When tetragonal TiCrAs [P4/nmm] is calculated with r2SCAN meta-GGA, the mass density is 6.47 g/cm³, the cohesive energy of the solid is 4.33 eV atom⁻¹ and the DOS at the Fermi level is 0.597 per eV per atom.
In experiments on BAs (F-43m), the smallest direct gap is 4.12 eV (298 K, ellipsometry). When cubic boron arsenide is calculated with GW (G₀W₀@PBEsol), the calculated E_g^dir is 4.100 eV.
We ran r2SCAN meta-GGA on hexagonal RbScO2 [P6_3/mmc] and found that its high-frequency dielectric constant ε_∞ used in the polaron model is 3.76 and its ε_static (polaron model input) is 16.7.
In the lab, GeTe (R3m) shows an optical gap of 0.8 eV (crystalline, approximate absorption edge, probably Burstein-shifted above the true gap). We ran WC on hexagonal germanium telluride [P6_3/mmc] and found that its calculated E_g is 0.00 eV.
When hexagonal ScC2 [P6/mmm] is calculated with PET-OMAD-S (machine-learned potential) (remark: doubtful: it relaxed to a cell whose proportions differ from the given one's by over 8%), the formation enthalpy is 0.20 eV atom⁻¹.
We ran band alignment in G0W0 (on r2SCAN's bands) on a (001)-oriented surface of tetragonal TlSbO2 [I-4] and found that its surface G₀W₀ ionization energy (IE) of the lowest-energy facet is 5.80 eV and its surface EA (G0W0) is 3.46 eV.
We ran r2SCAN linear response, Monte Carlo on triclinic Cs3Co2O5 [P1] (transition: Curie) and found that its T_C from linear-response J_ij is 329 K.
We ran HSE06 hybrid DFT on chalcopyrite InAlAs2 [I-42d] and found that its calculated E_g is 1.58 eV.